Q: What does WC give for the Ba-Zr-Ir-Al compound BaZrIrAl (F$\bar{4}$3m) (remark: without LO-TO splitting)?
A: The top zone-centre optical mode is 231 cm^-1.

Task: estimate the PET-MAD-S 1.6 (machine-learned potential) result for the titanium tantalum niobium carbide Ti$_2$TaNbC$_4$ (P4mm) (remark: without LO-TO splitting).
Answer: top zone-centre optical mode 632 cm^-1